DFT results

[DFT (PBE)] InAl3PAs3 (space group R3m): conventional cell volume (hexagonal axes) = 1163 Å³, number of atoms in the cell = 48, volume per atom = 24.23 Å³
[DFT (PBEsol)] MgAl4HfN6 (space group Cm): conventional cell volume = 275.2 Å³, number of formula units Z = 2
[PET-OMat-S (machine-learned potential)] Cd2Zn5S5Se2 (space group R3m): conventional cell volume (hexagonal axes, 42 atoms) = 957.8 Å³
[HSE06 hybrid DFT] Cs4MoWO4S4 (space group C2): conventional cell volume = 857.8 Å³, number of formula units Z = 2
[DFT (PBE)] NbMoSi4 (space group Cmmm): conventional cell volume = 170.2 Å³, number of atoms in the cell = 12, volume per atom = 14.19 Å³
[r2SCAN+rVV10] Li4Hg3Sb (space group Im-3m): conventional cell volume = 293.1 Å³, number of atoms in the cell = 16
[r2SCAN meta-GGA] Ni2Sb3 (space group R-3c): conventional cell volume (hexagonal axes) = 591.0 Å³, number of formula units Z = 6
[r2SCAN meta-GGA] Ca3YO3N (space group I-42m): conventional cell volume = 910.1 Å³, number of formula units Z = 8, volume per atom = 14.22 Å³